r²SCAN predicts that ZnMoN₂ (space group No. 194) has an electronic part of the relative permittivity (ε_el) of 13.5, an ε_ion of 16.7, an index of refraction of 3.67, a n_max − n_min of 0.885, a sub-bandgap reflectance of 0.327 and an electronic polarisability of 7.52 Å³ per formula unit. HSE predicts that Na2CaHgSb2 (space group Pmc21) has a calculated E_g^dir of 0.46 eV, a calculated E_g (with SOC) of 0.28 eV and a calculated smallest direct gap including spin–orbit coupling (SOC) of 0.28 eV.